Task: estimate the r²SCAN result for tetragonal Pt$_{2}$Ag [I4/mmm].
Answer: theoretical E$_{gap}$ 0.00 eV

Task: estimate the r²SCAN+rVV10 result for a-Al-Si-Hf-O-N (cation ratio Al:Si:Hf = 49:32:19, N/(N+O) = 0.2) (remark: a learned potential made the glass).
Answer: average Born dynamical charge of aluminum 2.84 e, average Born dynamical charge of hafnium 4.39 e, average Born dynamical charge of nitrogen -2.35 e, average Born dynamical charge of oxygen -1.99 e and average Born dynamical charge of silicon 3.26 e

Task: estimate the r²SCAN result for geikielite (MgTiO$_{3}$) [R-3].
Answer: linear strain along a (%) per 1% increase in volume 0.28 and percentage change in lattice constant c for a volume change of 1% 0.44

Q: What does r²SCAN+rVV10 with HSE06 band edges give for a H interstitial defect in α-Bi$_{2}$O$_{2}$(SeO$_{3}$) [Aem2] (at the allowed chemical potentials that minimize its formation energy)?
A: The formation energy (charge +1, Fermi level at VBM) is -1.32 eV and the formation energy (charge -1, Fermi level at VBM) is 4.45 eV.

Task: estimate the r²SCAN+U result for NiIn2GeO6 [R3] (at 600 K).
Answer: lattice contribution to the thermal conductivity parallel to a 5.1 W/m·K, lattice thermal conductivity along [010] 5.1 W/m·K and lattice thermal conductivity along the c axis 4.8 W/m·K

Q: What does r²SCAN+rVV10 with HSE06 band edges give for Cl on O's site in C3H12NNaO8P2 [P-1] (site 2i at 0.36 0.3 0.97)?
A: The (+1/-1) defect level above the top of the valence band is 3.21 eV and the (+1/-1) defect level below the bottom of the conduction band is 3.46 eV.

Task: estimate the evGW0@PBEsol result for an isolated sheet of Ca$_{2}$In$_{2}$S$_{5}$ (bilayer, 180° twist, S on top of S).
Answer: theoretical smallest valence-to-conduction band gap at the same k-point 2.391 eV

Task: estimate the r²SCAN result for monoclinic LaHgHfAs$_{3}$ [P2$_{1}$/m].
Answer: enthalpy of formation -0.94 eV per atom

Task: estimate the HSE06 result for triclinic Sr$_{2}$AgOsO$_{6}$ [P-1].
Answer: maximum absolute local magnetic moment on Os (atomic-sphere integration) 0.83 μB

Q: What does HSE06 with independent particles give for Li2CoFeO4 [R-3m] (wavelength: 193)?
A: The optical absorption coefficient at 193 nm (HSE06 bands) is 63.77 per μm, the electronic dielectric constant ε$_{∞}$ (HSE06, IPA) is 4.45 and the HSE06 Abbe number is 18.8.

Task: estimate the r²SCAN with HSE06 band edges result for Li on Mg's site in MgSn(BO3)2 [R-3] (remark: further charges may be stable).
Answer: (0/-1) defect level above the top of the valence band 1.47 eV and (0/-1) defect level below the bottom of the conduction band 4.37 eV

Q: What does HSE06+SOC give for mobile holes (h⁺) in cubic Ag$_{3}$Sn$_{2}$Si$_{3}$P$_{6}$ [I-43m]?
A: The thermoelectric power (TEP) at 300 K with doping of 1e+18 per cubic centimetre is 648 uV/K, the thermoelectric power (TEP) at 300 K with doping of 1e+19 per cubic centimetre is 449 uV/K, the thermoelectric power (TEP) at 300 K with doping of 1e+20 per cubic centimetre is 249 uV/K and the thermoelectric power (TEP) at 300 K with doping of 1e+21 per cubic centimetre is 44 uV/K.

Task: estimate the r²SCAN+rVV10 result for cubic LiGa$_{3}$As$_{2}$Te$_{2}$ [F-43m].
Answer: D$_{calc}$ 5.06 g/cc, energy above the lowest-energy combination of other phases 96 meV per atom and cohesive energy (E$_{coh}$) 3.21 eV per atom

Q: What does r²SCAN give for YScMg2Ag4 [R-3m]?
A: The enthalpy of formation is -0.27 eV per atom.

Task: estimate the r²SCAN result for CaMg2Au4In [R-3m].
Answer: volume 20.1 Å³ per atom

Q: What does Boltzmann equation in the hybrid HSE06 give for LiCuO [I4/mmm] (temperature: 300)?
A: The orientationally averaged κ$_{ph}$ at T = 300 K from the BTE with HSE06 force constants is 7.10 W/m·K, the smallest principal value of the HSE06 BTE lattice thermal conductivity tensor at 300 K is 6.02 W/m·K, the HSE06 Boltzmann-transport lattice thermal conductivity anisotropy (highest/lowest direction) at 300 K is 1.27, the mean relative phonon linewidth at 300 K (BTE, HSE06) is 2.70 % and the proportion of lattice thermal conductivity due to interband phonon tunnelling at 300 K (Boltzmann transport, HSE06) is 4.32 %.

Q: What does r²SCAN give for a neutral missing C atom (site 2 of 2) in trigonal Ti$_{3}$Ta$_{3}$C$_{4}$Si$_{2}$ [P-3m1] (supercell of 48 atoms)?
A: The D(E) averaged from about 0.4 eV below to about 0.4 eV above E$_{F}$ is 0.359 states/eV per atom.

Q: What does G0W0+BSE give for trirutile-type Li$_{2}$TiF$_{6}$?
A: The binding energy of the first direct exciton is 3.122 eV, the E$_{X}$ (lowest bright state) is 6.262 eV and the refractive index n at 589 nm with electron-hole interaction is 1.551.

Task: estimate the OFR2 result for cubic TaRhRuCu [F-43m].
Answer: enthalpy of formation -0.26 eV per atom

Q: What does r²SCAN+U give for monoclinic Pb$_{2}$CuPuO$_{8}$ [C2/m]?
A: The enthalpy of formation is -1.54 eV per atom.

Q: What does r²SCAN give for Nb6IrPt [Pm-3]?
A: The zz component of the Nb electric-field-gradient tensor in its principal axis system is 8.56 ×10²¹ V/m², the EFG asymmetry (Nb) is 0.32, the unsigned quadrupole coupling constant (QCC) of Nb is 66.2 MHz, the highest ν$_{NQR}$(Nb) is 10.9 MHz, the zz component of the Ir electric-field-gradient tensor in its principal axis system is 0.00 ×10²¹ V/m² and the zz component of the Pt electric-field-gradient tensor in its principal axis system is 0.00 ×10²¹ V/m².

Task: estimate the r²SCAN+U result for rhombohedral BiFeO$_{3}$ [R-3].
Answer: Weiss temperature -37 K

Q: What does r²SCAN give for trigonal SrScPt$_{2}$Zn$_{2}$ [P-3m1]?
A: The Sr 4d PDOS at E$_{F}$ (states/eV/Sr atom) is 0.67, the Sc 3d PDOS at E$_{F}$ (states/eV/Sc atom) is 1.37, the Pt 5d PDOS at E$_{F}$ (states/eV/Pt atom) is 0.18 and the Zn 3d PDOS at E$_{F}$ (states/eV/Zn atom) is 0.008.

Task: estimate the r²SCAN+rVV10 result for tetragonal ordered PbTe$_{0.8}$Se$_{0.2}$ [I4/mmm].
Answer: E above hull 15 meV per atom, cohesive energy (E$_{coh}$) 3.33 eV per atom, D$_{calc}$ 8.13 g/cc and formation energy with SOC -0.421 eV per atom

Q: What does r²SCAN give for Dy12Pb4B3C [Im-3m]?
A: The volume is 24.8 Å³ per atom.

Q: What does r²SCAN give for SrPt2In2 [C2/m]?
A: The zz component of the Sr electric-field-gradient tensor in its principal axis system is -9.13 ×10²¹ V/m², the EFG asymmetry (Sr) is 0.84, the unsigned quadrupole coupling constant (QCC) of Sr is 67.3 MHz, the highest ν$_{NQR}$(Sr) is 10.5 MHz, the zz component of the In electric-field-gradient tensor in its principal axis system is -8.74 ×10²¹ V/m² and the EFG asymmetry (In) is 0.28.

Q: What does r²SCAN+rVV10 give for amorphous silicon-boron-nitrogen (24 at.% Si, 47 at.% B and 29 at.% N, 2.443 g/cm3) (remark: a learned potential made the glass; this method failed its lab check; its conductivities tend to be low)?
A: The harmonic (Allen-Feldman) thermal conductivity at 600 K is 1.31 W/m·K.

Q: What does r²SCAN give for Sc6SbSe3 [P21/m]?
A: The B$_{0}$ is 70 GPa.

Task: estimate the r²SCAN result for orthorhombic TiGeSi [Cmcm].
Answer: unsigned quadrupole coupling constant (QCC) of Ge 70.7 MHz, highest ν$_{NQR}$(Ge) 11.7 MHz, zz component of the Si electric-field-gradient tensor in its principal axis system -2.78 ×10²¹ V/m² and EFG asymmetry (Si) 0.02

Task: estimate the Boltzmann equation in the hybrid HSE06 result for monoclinic TlSrMg$_{3}$V$_{3}$O$_{12}$ [C2/c] (temperature: 300).
Answer: orientationally averaged κ$_{ph}$ at T = 300 K from the BTE with HSE06 force constants 1.43 W/m·K, smallest principal value of the HSE06 BTE lattice thermal conductivity tensor at 300 K 1.17 W/m·K, HSE06 Boltzmann-transport lattice thermal conductivity anisotropy (highest/lowest direction) at 300 K 1.52, mean relative phonon linewidth at 300 K (HSE06) 3.7 % and proportion of lattice thermal conductivity due to interband phonon tunnelling at 300 K (Boltzmann transport, HSE06) 43.63 %

Q: What does r²SCAN and HSE06 give for monoclinic Na$_{2}$CuV$_{2}$O$_{4}$F$_{6}$·2H$_{2}$O [P2$_{1}$/c]?
A: The ε(0) is 7.6.

Q: What does r²SCAN+rVV10 give for the TiS$_{3}$ monolayer/HfN(100) interface (remark: the sheet didn't stay whole)?
A: The unrelaxed W$_{sep}$ is 4.287 J/m², the interfacial spacing is 2.519 Å, the contact work function is 2.235 eV and the vacuum level shift on adding the 2D layer is 2.702 eV.